DFT results

r2SCAN+rVV10 gives WV$_3$SeTe$_7$ in Pm a shortest distance from Te to its first shell of neighbours of 2.626 Å and a longest distance from Te to its first shell of neighbours of 2.831 Å.